Simulation summary

r²SCAN run on MnPd6Bi in #123, Ni_{Pd} (next to 2 Bi, 2 Mn and 8 Pd), site fraction 1/24 finished: D(E) averaged from about 0.4 eV below to about 0.4 eV above E_F = 0.562 states/eV per atom, DOS spin polarization near E_F = -10.54 %, total spin magnetic moment of the cell = 20.54 μ_B, highest spin magnetic moment among all atomic sites = 4.334 μ_B
r2SCAN+rVV10 with HSE06 band edges run on AgBiP2Se6 in R-3, Br on Se's site, site 18f at 0.0 0.37 0.63, in the growth that favours it most finished: E_f(q = +1, E_F = E_VBM) = 0.37 eV, E_f(q = -1, E_F = E_VBM) = 2.14 eV
r2SCAN+rVV10 run on HgIn2Se2S2 in #216 finished: density ρ = 6.24 g/cc, energy above the convex hull of competing phases = 17 meV/atom, E_coh = 3.11 eV per atom
TM run on InGa4As2Sb3 in #119, (100) facet, 8.5 Å thin film finished: surface EA = 4.10 eV
r2SCAN with HSE06's shift run on Ta0.64Hf0.36O2.32 glass (remark: a learned potential made the glass) finished: theoretical Tauc optical gap = 4.785 eV, n (λ = 633 nm) = 2.056
r2SCAN + SOC run on Sr2AuN in #63, holes (remark: The undoped crystal's own electrons and holes change the coefficient by 10 μV/K or more up to 10²⁰ per cm³ at 300 K, up to 10²⁰ at 600 K and up to 10²¹ at 900 K, and the second set's often at heavier doping and lower temperature too. Those values, of which some even have their sign reversed, hang on the gap, and on giving electrons and holes the same relaxation time. r2SCAN can close a real gap) finished: maximum power factor per unit relaxation time (PF/τ) at 300 K = 16 ×10¹⁰ W/(m K² s), maximum power factor per unit relaxation time (PF/τ) at 600 K = 11 ×10¹⁰ W/(m K² s), maximum power factor per unit relaxation time (PF/τ) at 900 K = 8.9 ×10¹⁰ W/(m K² s)
r2SCAN+U+rVV10 shifted to the HSE06 gap run on CoMoSeO6 in #18 finished: refractive index extrapolated to infinite wavelength = 2.21, ion-clamped dielectric constant = 4.87, 589 nm refractive index = 2.28, birefringence in the long-wavelength limit = 0.221, optical birefringence at 589 nm = 0.253, Abbe number V_d = 21
r2SCAN+rVV10 run on AuInS2 in #121 finished: elastic constant C11 = 43.1 GPa, elastic constant C12 = 38.8 GPa, elastic constant C13 = 12.5 GPa, elastic constant C33 = 44.5 GPa, elastic constant C44 = 1.9 GPa, elastic constant C66 = 44.0 GPa
LDA run on Sc4SnB2Se in P-6m2 finished: theoretical E_g = 0.00 eV
r2SCAN+rVV10 run on C21H36O8 in #1 finished: theoretical E_g = 5.08 eV
r2SCAN+U run on Sr5Ca3Mn7TiO24 in #8 finished: conduction-band effective mass along c = 0.36 mₑ, effective mass of electrons along the crystallographic a axis = 0.57 mₑ, electron m* (∥ b) = 0.59 mₑ
r²SCAN run on ReGaSi in #129 finished: energy above the hull (EAH) = 0.0 meV/atom, E_coh = 5.34 eV per atom, density ρ = 11.55 g/cc, spin-orbit-corrected formation energy per atom = -0.295 eV per atom
GGA-PBEsol run on Ba2RuPbS6 in #123 finished: D(E) averaged from about 0.2 eV below to about 0.2 eV above E_F = 0.566 states/eV per atom, DOS spin polarization near E_F = -38.99 %, highest spin magnetic moment among all atomic sites = 1.725 μ_B
r2SCAN+rVV10 run on Hf0.8Ba0.2Ox glass (remark: a learned potential made the glass) finished: mean Born effective charge (BEC) on barium atoms = 2.84 e, mean Born effective charge (BEC) on hafnium atoms = 4.79 e, mean Born effective charge (BEC) on oxygen atoms = -2.44 e
r2SCAN+rVV10 run on CsYMnSe3 in #63 finished: conduction-band effective mass along c = 1.5 mₑ, effective mass of electrons along the crystallographic a axis = 1.9 mₑ, electron m* (∥ b) = 21 mₑ
LDA run on SnHfSi2O8 in P2/m finished: m_e* = 0.55 mₑ
MACE-MPA-0 (machine-learned potential) run on LuNi2Al5 in #71 finished: volume per atom = 16.1 A^3/atom
HSE06 run on scheelite-type calcium selenate, Ca_{i} (remark: further charges may be stable) finished: (2+/0) transition level above the valence band = 3.47 eV, (2+/0) transition level below the conduction band = 2.30 eV
r2SCAN + SOC run on Ni4PtGa in Imma finished: spin magnetization = 0.36 T
r²SCAN run on Y2AuGa8 in P4/mmm finished: volume per atom = 19.2 A^3/atom
r²SCAN run on terbium metaborate in #60 finished: hole effective mass along [001] = 1.3 mₑ, hole effective mass along [100] = 3.4 mₑ, hole mass along the b-axis = 6.0 mₑ
r²SCAN run on Ta2NbZn in P21/m finished: elastic shear modulus = 58.5 GPa, modulus of elasticity = 158 GPa, Poisson's ratio = 0.35, density ρ = 12.6 g/cc, bulk modulus (K) = 170 GPa, Ranganathan–Ostoja-Starzewski anisotropy index = 0.25
r²SCAN run on Gd2SCl4 in #15, at 300 kelvin finished: cubic force at classical thermal amplitudes (% of harmonic) = 18, 4ph percentage of the scattering rate of heat-carrying modes = 16, tunnelling contribution as a percentage of thermal conductivity = 20
HSE06 run on Mn4Fe2Pb3Ge3 in #51, m/n superlattice, m = 2, n = 2 finished: theoretical E_g = 0.00 eV